DFT results

| Crystal | Space group | System | Functional | Remark | Result |
|---|---|---|---|---|---|
| germanium monophosphide | R3m, rhombohedral | two-dimensional (2D) nanosheet, 3 layers | PBEsol+D3 | doubtful | surface IP 4.95 eV |
| In8Pd4Y | I4/mmm, tetragonal | - | DFT (r2SCAN) | - | CIELAB lightness 82; color coordinate a* -1; CIE b* 2; chroma C* 2 |
| Fe14CrGe | Cmmm, orthorhombic | - | DFT (r2SCAN) | - | formation energy 0.01 eV/atom |
| InMoV2 | P4/mmm, tetragonal | - | DFT (r2SCAN) | - | reflectance at a wavelength of 450 nm 56 %; reflectance at a wavelength of 550 nm 57 %; reflectance at a wavelength of 633 nm 56 %; reflectance at a wavelength of 650 nm 56 % |
| SrMnF6 | R-3m | - | r2SCAN+U | - | effective density of states in the valence band at 300 K 4.2e+20 cm⁻³; VB1–VB2 splitting in the spin channel of the VBM 0.22 eV; depth of the opposite-spin valence-band top below the VBM 0.06 eV |
| amorphous Hf0.6Al0.4O1.8–InP interface | - | - | r2SCAN with hybrid band edges | a learned potential made the glass; this method failed its lab check | E_c(Hf0.6Al0.4O1.8) - E_c(InP) 2.745 eV; E_v(InP) - E_v(Hf0.6Al0.4O1.8) 2.508 eV |
| MgPbLi2O4 | Pmn2_1, orthorhombic | - | DD-RSH-CAM with spin-orbit coupling | - | calculated energy by which the lowest direct gap exceeds the band gap with the DD-RSH-CAM functional 0.00 eV |
| ordered Mg0.5Zn0.5La2 | P4/mmm, tetragonal | Ca_Mg center, 1 in 4 | MS0 | doubtful: it includes the strain energy of another functional's geometry | energy of substitution 0.76 eV |
| Ga2BiTe4 | I4/m, tetragonal | - | hybrid DFT (HSE06) | - | calculated energy band gap 0.73 eV |
| Ti3FeNaO8 | Cm, monoclinic | - | hybrid DFT (HSE06) | - | maximum local magnetic moment 3.92 Bohr magnetons; μ_0M 0.00 T; energetic preference for ferromagnetism over the lowest-lying alternative ordering -89 meV per magnetic atom |
| ZnCu2GeSe2S2 | Pmn2_1, orthorhombic | - | HSE06 + spin-orbit coupling | - | intrinsic thermopower at 900 K -479 μV/K |
| Ga3AgLa2 | P3m1, trigonal | - | DFT (r2SCAN) | - | average volume per atom 24.1 Å3/atom |
| TeSO | P-1, triclinic | - | r2SCAN+rVV10 | - | average volume per atom 22.6 Å3/atom |
| Fe2LaGeC | Cmcm, orthorhombic | - | r2SCAN + spin-orbit coupling | - | Fe orbital magnetic moment (spin quantization axis along b) 0.058 Bohr magnetons |
| In4Bi2S9 | P-3c1, trigonal | - | perturbation theory (r2SCAN) | - | ion-clamped dielectric constant passed to AMSET 9.1 |
| Ru2OsFeTa12 | Cm, monoclinic | - | DFT (r2SCAN) | - | mean density of states in a window of roughly ±0.4 eV centred on E_F 0.585 states/eV per atom; ΔH_mix relative to Ta6FeRu (C2/m) and Ta6OsRu (C2/m) 0.657 meV atom⁻¹ |
| amorphous Be0.7La0.3O1.15 on 4H-SiC | - | - | r2SCAN with hybrid band edges | a learned potential made the glass | E_v(4H-SiC) - E_v(Be0.7La0.3O1.15) 2.023 eV |
| NiV2Ge | P4/mmm, tetragonal | - | DFT (r2SCAN) | - | reflectance at a wavelength of 450 nm 50 %; reflectance at a wavelength of 550 nm 53 %; reflectance at a wavelength of 633 nm 58 %; reflectance at a wavelength of 650 nm 58 % |
| L10 CuAu | - | -2% uniaxial strain along [100] | hybrid DFT (HSE06) | - | lowest ω_opt(Γ) (< 0 if imaginary) 124.9 cm⁻¹ |
| GaInBP3 | Imm2, orthorhombic | - | DFT (r2SCAN) | without LO-TO splitting | maximum zone-center phonon frequency (no LO-TO splitting) 634 cm⁻¹ |
| IrP3O9 | P-1, triclinic | at 600 K | DFT (r2SCAN) | - | phononic part of the thermal conductivity for heat flow along the crystallographic a axis 2.6 W/m·K; phonon thermal conductivity along b 2.6 W/m·K; c-axis phonon thermal conductivity k_ph 2.8 W/m·K |
| C3H6ClNO | P2_1/c, monoclinic | - | r2SCAN+rVV10 shifted to the HSE06 gap | - | refractive index nearly perpendicular to (100) at a wavelength of 589 nm 1.58; refractive index n_b at 589 nm 1.60; 589 nm refractive index for polarization 3° off the c-axis 1.68 |
| IrRu5Nb6 | Cm, monoclinic | - | DFT (r2SCAN) | - | ρλ product along the least favorable axis 27.2 ×10⁻¹⁶ Ω m² |
| Fm-3m Pt(100) on Pnma PbCl2(100) | - | - | r2SCAN+rVV10 | - | shortest film–substrate distance 2.34 Å; interface dipole Δ -0.339 eV |
| IrNi4La2Ge3 | P-4m2, tetragonal | - | DFT (r2SCAN) | - | on-site magnetic moment m_Ir 0.29 Bohr magnetons |
| amorphous La2O3 | - | interstitial Al | hybrid DFT (HSE06) | this method missed its lab check; a learned potential made the glass | standard deviation over sites of the vertical charge transition level above the VBM, charge +1 to +2 0.35 eV |
| MnO(100) [Fm-3m] grown on GaN(110) [F-43m], coincidence cell 2 | - | - | r2SCAN+rVV10 with HSE06 band edges | - | E_v(MnO) - E_v(GaN) 0.0928 eV; E_c(MnO) - E_c(GaN) 0.0982 eV |
| CsBaVO4 | Pnma | - | DFT (r2SCAN) | - | E_hull 0.0 meV atom⁻¹; cohesion energy 5.54 eV/atom; crystal density 4.97 g/cc |
| Zn6PdZr2 | P-3m1, trigonal | - | DFT (r2SCAN) | - | elastic modulus c11 179 GPa; elastic modulus c12 73.3 GPa; elastic modulus c13 102 GPa; elastic modulus c33 151 GPa; elastic modulus c44 43.0 GPa; elastic modulus c14 25.5 GPa |
| ZnZr(SO4)3 | R3c | - | DFT (r2SCAN) | - | Zr quadrupolar coupling constant C_Q (absolute value) 6.31 MHz; highest pure quadrupole resonance frequency of zirconium 1.89 MHz; V_zz(S) -3.75 ×10²¹ V/m²; sulfur electric field gradient (EFG) asymmetry parameter 0.35; S quadrupolar coupling constant C_Q (absolute value) 6.29 MHz; highest pure quadrupole resonance frequency of sulfur 3.21 MHz |
| Pd2Pt2Cu | Immm | - | DFT (r2SCAN) | - | interband imaginary permittivity ε″ at 0.5 eV 153; interband imaginary permittivity ε″ at 0.75 eV 92; interband imaginary permittivity ε″ at 1 eV 63; interband imaginary permittivity ε″ at 1.25 eV 50; interband imaginary permittivity ε″ at 1.5 eV 35; interband imaginary permittivity ε″ at 2 eV 20 |
| CmPoCl | Pnma | - | r2SCAN+rVV10 | - | electron effective mass m_n* (density of states) 0.67 m_0; conduction band effective density of states N_c at 300 K 1.4e+19 cm⁻³; gap to the next-higher conduction band in the same spin channel 0.24 eV; effective mass (holes) 0.94 m_0; m*_DOS,h 1.2 m_0; effective density of states in the valence band at 300 K 3.2e+19 cm⁻³ |